Calculated properties

[DFT-r2SCAN] Ti3Zn2N2(01-11) surface (space group P-3m1): specific surface energy = 1.41 J m⁻²
[DFT-r2SCAN] Mo3B(011) surface (space group Cmcm): specific surface energy = 3.03 J m⁻²
[DFT-r2SCAN] Y2Pt2In3(001) surface (space group C2/m), slab thickness = 20.3 Å: specific surface energy = 1.07 J m⁻²
[HSEsol] Zr4Zn2S(100) surface (space group C2/m), slab thickness = 8.9 Å (remark: doubtful: it includes the strain energy of another functional's geometry): specific surface energy = 2.01 J m⁻²
[r2SCAN+rVV10] ZnBe3Se4(110) surface (space group P-43m): specific surface energy = 0.64 J m⁻²
[SevenNet-l3i5 (machine-learned potential)] La2Au2Al(101) surface (space group P4/mbm), slab thickness = 10.8 Å: specific surface energy = 0.64 J m⁻²
[DFT-r2SCAN] Bi2Si3O9(10-11) surface (space group P6_3/m), top layer SiO, then O: specific surface energy = 0.73 J m⁻²
[DFT-r2SCAN] CdPbGeAsP (space group P1), (1-10) surface (remark: perhaps lowered by a distortion): specific surface energy = 0.48 J m⁻²
[r2SCAN+rVV10] Pd5ZnAl2(010) surface (space group Pbam): specific surface energy = 1.98 J m⁻²
[vdW-DF3-opt1] Zr2Ta3Si4(010) surface (space group P2_1/c), slab thickness = 13.6 Å (remark: doubtful: it includes the strain energy of another functional's geometry): specific surface energy = 2.75 J m⁻²
[r2SCAN+rVV10] Cs2Te2S(101) surface (space group Pnma): specific surface energy = 0.25 J m⁻²
[DFT-r2SCAN] Ba3Au4Sn4(112) surface (space group Immm): specific surface energy = 0.61 J m⁻²
[DFT-r2SCAN] C15 HfCo2(311) surface (space group Fd-3m): specific surface energy = 2.53 J m⁻²
[r2SCAN+rVV10] γ-In2Se3(0001) surface (space group P6_1) (remark: perhaps lowered by a distortion): specific surface energy = 0.37 J m⁻²
[r2SCAN+rVV10] CaSnTe2(110) surface (space group P4/mmm): specific surface energy = 0.41 J m⁻²
[DFT-r2SCAN] K4OsO5 (space group C2), (110) surface (remark: may be polar): specific surface energy = 0.28 J m⁻²